First-principles data

Compound & Symmetry & Theory & Result \\
\hline
MnIrPt & I4mm & r²SCAN & ρ$_{calc}$ 17.20 g/cc; energy above the lowest-energy combination of other phases 157 meV per atom; atomisation energy per atom 5.69 eV atom⁻¹; total density of states (TDOS) at E$_{F}$ 0.83 per eV per atom \\
terbium oxychloride (TbOCl) & R$\bar{3}$m, #166 & r2SCAN+rVV10 & ρ$_{calc}$ 6.01 g/cc; energy above the lowest-energy combination of other phases 24 meV per atom \\